First-principles data

HSE gives Ga1 La1 Li2 S4 (I-42m, no. 121) (remark: with a line 84% as strong at 398 cm⁻¹) a frequency of the strongest infrared line in HSE06 of 357 cm⁻¹.